Calculated properties

Calculations on Ca2ScSbO6 in C2/m, monoclinic with r2SCAN yield a K/G of 1.85, a longitudinal sound velocity of 7.82 km s⁻¹, a speed of sound (transverse waves) of 4.39 km s⁻¹, a mean acoustic wave velocity of 4.88 km s⁻¹, a Debye temperature θD of 630 K and a κ_min of 1.7 W/m-K. Calculations on ordered In2Se2.5S0.5 in Cm, monoclinic (uniaxial strain ∥ [010]: +2.4%) with r²SCANh yield a calculated smallest direct gap of 1.338 eV. Calculations on Au2TaAl in P4mm with r2SCAN yield a mean interband ε″ (800–2500 nm) of 32. With r2SCAN, we obtain for Ca2MnGe2 in C2/m, monoclinic a magnetization M of 0.00 μ_B/atom. With HSE06 + spin-orbit coupling, we obtain for electrons in BaMoON2 in C2221 a Seebeck coefficient α for a doping density of 1e+18/cm³ at 600 K of -597 uV/K, a Seebeck coefficient α for a doping density of 1e+19/cm³ at 600 K of -400 uV/K, a Seebeck coefficient α for a doping density of 1e+20/cm³ at 600 K of -209 uV/K and a Seebeck coefficient α for a doping density of 1e+21/cm³ at 600 K of -76 uV/K. Calculations on Ag5(PO4)Te in P4/nmm, tetragonal with HSE06 + spin-orbit coupling yield a Seebeck coefficient S (undoped, DOS scattering, 900 K) of -703 uV/K. With LDA, we obtain for CoPt2Ni in P4/mmm, tetragonal a magnetization M of 0.77 μ_B/atom. Calculations on ordered Ba0.5Sr0.5Al2 in F-43m, cubic with r2SCAN yield a n(Ba 5p) per atom summed over filled states of 5.9, a band center ε_5p − EF of occupied Ba states of -13.55 eV, a n(Al 3p) per atom summed over filled states of 2.5 and a band center ε_3p − EF of occupied Al states of -2.38 eV. With r2SCAN, we obtain for La2Ru2Ga3 in P-1 an EFG tensor eigenvalue Vzz for La of -8.38 ×10²¹ V/m², an EFG asymmetry (La) of 0.80, a magnitude of e²qQ/h at the La site of 41.7 MHz, a highest La NQR frequency of 8.33 MHz, an EFG tensor eigenvalue Vzz for Ru of 13.8 ×10²¹ V/m² and an EFG asymmetry (Ru) of 0.59. Calculations on CaIn2P2 in P63/mmc with HSE06 yield a calculated electronic band gap of 1.13 eV. Calculations on Li2Ag8Be5Ge4SiS20 in C2 with HSE06 yield a calculated electronic band gap of 3.01 eV. Calculations on MoPt2 in Immm (-0.5% uniaxial strain along [100]) with r2SCAN yield a softest optical mode frequency at q = 0 (negative if unstable) of 108.3 cm⁻¹. With r²SCAN+U shifted to the HSE06 gap, we obtain for CsRbUCl6 in P-31c a photon energy hν at the 1 per micron onset of direct absorption of 4.74 eV, a calculated offset of the absorption onset above the band gap of 1.43 eV, a photon energy hν at the 10 per micron onset of direct absorption of 5.83 eV, an α_dir(589 nm) of 0.00 per μm and a η_max of an ideal 0.5 μm thick solar cell (direct transitions only) of 0.2 %. With r2SCAN, we obtain for ScTi2W2MoC6 in R3m, rhombohedral a density of 8.97 g/cm^3, an energy above the convex hull of competing phases of 21 meV/atom, a cohesion energy of 7.27 eV/atom and a DOS at EF of 0.22 per eV per atom. With LDA, we obtain for a neutral N vacancy (site 3 of 6) in Ga2AlN3 in Pm (24-atom cell, from the pure elements) (remark: doubtful: it includes the strain energy of another functional's geometry) an energy of formation of 4.11 eV. Calculations on Ta5Cu4Ge4 in I4/m with r2SCAN yield a mean Bader charge on tantalum atoms of 0.93 e, a mean Bader charge on copper atoms of -0.13 e and a mean Bader charge on germanium atoms of -1.03 e. Calculations on MgAgAs-type ErPdSb with r²SCANh yield an elastic modulus C33 of 163 GPa, an elastic modulus C44 of 56.7 GPa and an elastic modulus C66 of 56.7 GPa. With r2SCAN, we obtain for NbRuPd2 in Pmma, orthorhombic a volume per atom of 15.1 A^3/atom. Calculations on ordered ZnTe0.5S0.5 in P-4m2, tetragonal with HSE06 + spin-orbit coupling yield an undoped electrical conductivity over relaxation time along the a axis at 900 K of 9.7e-05 ×10¹⁸ per Ω m s and an intrinsic electrical conductivity in the c direction divided by the relaxation time at 900 K of 9e-05 ×10¹⁸ per Ω m s. With r2SCAN, we obtain for Ag3Zn2F8 in C2/m a Bader volume averaged over Ag sites of 17.1 Å3, a Bader volume averaged over Zn sites of 9.1 Å3 and a Bader volume averaged over F sites of 14.3 Å3. Calculations on MgZrN2 in I41/amd with strained cells' levels (r²SCAN, without spin-orbit coupling) yield a valence-band deformation potential of 2.8 eV. Calculations on the (201) facet of Ti8Ga4N in P4/mmm, tetragonal with r2SCAN yield a γ_surf of 1.98 J/m2. Calculations on V8Cr2Co in C2/m, monoclinic with r2SCAN yield a magnitude of e²qQ/h at the Co site of 19.1 MHz and a highest Co NQR frequency of 3.97 MHz. With r²SCAN+rVV10, we obtain for KHgSbSe3 in P2_1/m, monoclinic an E above hull of 38 meV/atom, a cohesion energy of 2.68 eV/atom, a density of 5.53 g/cm^3 and a heat of formation with spin-orbit effects included of -0.590 eV/atom. Calculations on C13H14N2O4 in P-1, triclinic with r²SCAN+rVV10 yield an E above hull of 232 meV/atom, a cohesion energy of 4.91 eV/atom and a density of 1.42 g/cm^3. With r²SCAN+rVV10, we obtain for tin difluoride in C2/m, monoclinic an electron m* at 19° relative to [101] of 0.50 m_e, a [10−1]-direction electron mass of 0.79 m_e and an electron effective mass me* along the b direction of 1.1 m_e. With r²SCAN+rVV10, we obtain for P6_3/mmc Co(0001) on F-43m AlSb(111)A, lattice match 3 (remark: this method failed a lab check: work of separation) a separation work of 2.17 J/m2. Calculations on calcite-type AlBO3 in R-3c with r2SCAN yield a lattice thermal conductivity along the a axis at 300 K from the Boltzmann transport equation with r2SCAN of 45.19 W/m-K, a lattice contribution to the thermal conductivity along b at 300 K (Boltzmann transport, r2SCAN meta-GGA) of 45.19 W/m-K, a r2SCAN BTE lattice thermal conductivity along c at 300 K of 42.54 W/m-K, a phonon mean free path at 50% cumulative lattice thermal conductivity at 300 K (BTE, r2SCAN) of 36.6 nm, an average LTC at 300 K excluding isotope scattering, from r2SCAN Boltzmann transport calculations of 44.94 W/m-K and a 4ph scattering rate Γ_4ph normalised by the total rate for heat-carrying modes at 300 K (BTE with r2SCAN force constants) of 3.3 %. Calculations on SnGe6Se8 in R-3, rhombohedral with r²SCAN + spin-orbit coupling yield a spin splitting of the valence band of 0.00 meV, a spin-splitting parameter α of the valence band of 0.00 eV Å, a conduction-band spin splitting of 0.00 meV and a CB spin-splitting coefficient α of 0.00 eV Å. With r²SCAN + spin-orbit coupling, we obtain for Ca3YRhO6 in R-3c a spin splitting of the valence band of 0.00 meV, a spin-splitting parameter α of the valence band of 0.00 eV Å, a conduction-band spin splitting of 0.00 meV and a CB spin-splitting coefficient α of 0.00 eV Å. With r2SCAN, we obtain for ZrGe2O6 in P-31m a volume per atom of 10.5 A^3/atom. Calculations on Zr2NiOsSb2 in P-4m2, tetragonal with r2SCAN yield a density of 9.25 g/cm^3, an energy above the convex hull of competing phases of -86 meV/atom and a cohesion energy of 5.62 eV/atom.